First-principles data

At the r2SCAN level, monoclinic BeY6I12 in Pm, monoclinic shows a unit cell volume (19 atoms) of 708.9 Å³.

According to r2SCAN, Sc2Au2Sn in P4/mbm has a unit cell volume of 203.5 Å³ and a number of formula units Z of 2.

At the r2SCAN+U level, rhombohedral Ni3ZnMgO8 in R-3m, rhombohedral shows a unit cell volume (hexagonal axes, Z = 3) of 410.3 Å³.

According to r2SCAN, cubic In2Ag2SF6 in Fd-3m, cubic has a volume of the conventional unit cell of 1423 Å³ and a number of atoms in the cell of 88.

According to r2SCAN+rVV10, alpha-quartz GeO2 in P3121 has a cell volume of 118.6 Å³ and a number of formula units Z of 3.

At the PBEsol level, monoclinic SnCrAgS4 in P2/m, monoclinic shows a volume of the unit cell of 140.7 Å³ and a number of formula units Z of 1.

According to PBEsol, white tin (Sn) has a cell volume V (4 atoms) of 107.1 Å³.

At the PBEsol level, tetragonal AlAuTi in I4mm, tetragonal shows a conventional cell volume of 95.44 Å³ and a number of formula units Z of 2.

According to r2SCAN+rVV10, tetragonal Cs3B11CH2 in I4mm, tetragonal has a unit cell volume (34 atoms) of 448.1 Å³.

According to LDA, trigonal Sc2Ge2Te5 in P-3m1, trigonal has a cell volume (Z = 1) of 244.2 Å³.

At the r2SCAN+rVV10 level, tetragonal TaSiAs in P4/nmm, tetragonal shows a unit cell volume of 95.82 Å³ and a number of formula units Z of 2.

According to PBEsol, rhombohedral TiHfPb2O6 in R3m, rhombohedral has a unit cell volume (hexagonal axes) of 394.7 Å³, a number of formula units Z of 3 and a volume per atom of 13.16 Å³.

At the HSE06 level, Ga4As3Sb in P-43m shows a unit cell volume of 194.5 Å³ and a number of formula units Z of 1.

According to r2SCAN+D3(BJ), trigonal Re2Mo2SSe7 in P3m1, trigonal has a conventional cell volume of 239.3 Å³, a number of formula units Z of 1 and a volume per atom of 19.94 Å³.

According to r2SCAN, trigonal Mg3Sb2 has a unit cell volume of 130.9 Å³, a number of atoms in the cell of 5 and a volume per atom of 26.18 Å³.

At the PBEsol level, hexagonal ordered BaZnSi0.5Sn0.5 in P-6m2, hexagonal shows a unit-cell volume of 169.5 Å³ and a number of atoms in the cell of 6.

According to r2SCAN, monoclinic Ta2Sc4C5 in C2/m, monoclinic has a volume of the unit cell of 879.8 Å³, a number of atoms in the cell of 66 and a volume per atom of 13.33 Å³.

At the PBEsol level, HfSnO4 in I-4m2 shows a unit cell volume (Z = 2) of 166.7 Å³.

According to LAK, tetragonal RhPt5 in P4/mmm, tetragonal has a unit cell volume of 94.80 Å³, a number of atoms in the cell of 6 and a volume per atom of 15.80 Å³.

At the r2SCAN level, tetragonal Ga8Pd4Ba in I4/mmm, tetragonal shows a volume of the conventional unit cell of 449.8 Å³ and a number of formula units Z of 2.

According to PBEsol, tetragonal RhCaSi in P4/nmm, tetragonal has a volume of the conventional unit cell of 114.8 Å³ and a number of formula units Z of 2.

At the LDA level, zinc-blende ZnSe in F-43m shows a volume of the conventional unit cell of 173.2 Å³ and a number of atoms in the cell of 8.

According to rev-vdW-DF2, hexagonal Hf2Tl3Br9 in P63/m, hexagonal has a cell volume (28 atoms) of 880.6 Å³ and a volume per atom of 31.45 Å³.

At the PBEsol level, trigonal CdSn2SeTe2 in P3m1, trigonal shows a unit cell volume of 168.6 Å³ and a number of formula units Z of 1.

According to PBEsol+U, orthorhombic TiCa4SiO8 in Cmmm, orthorhombic has a conventional cell volume of 320.3 Å³ and a number of formula units Z of 2.

At the PBE level, spinel Cr2CuSe4 shows a cell volume of 1127 Å³ and a number of formula units Z of 8.

At the PBEsol level, monoclinic Ga3InAs2Sb2 in Pm, monoclinic shows a unit-cell volume of 215.1 Å³, a number of formula units Z of 1 and a volume per atom of 26.89 Å³.

At the WC level, trigonal Pb2TeCl2 in P-3m1, trigonal shows a volume of the conventional unit cell (5 atoms) of 151.3 Å³.

According to r2SCAN+rVV10, monoclinic C5Cl5 in Cm, monoclinic has a volume of the conventional unit cell of 387.4 Å³, a number of atoms in the cell of 20 and a volume per atom of 19.37 Å³.

According to r2SCAN+D3(BJ)-ATM, BaSrGe3 in Cmcm has a volume of the conventional unit cell (20 atoms) of 561.4 Å³ and a volume per atom of 28.07 Å³.

According to PET-OMat-S (machine-learned potential), CaZn in Pm-3m has a cell volume (Z = 1) of 50.13 Å³ and a volume per atom of 25.07 Å³.

At the SCAN+rVV10 level, rhombohedral BiTi2As in R-3m, rhombohedral shows a volume of the unit cell (hexagonal axes, Z = 3) of 236.0 Å³.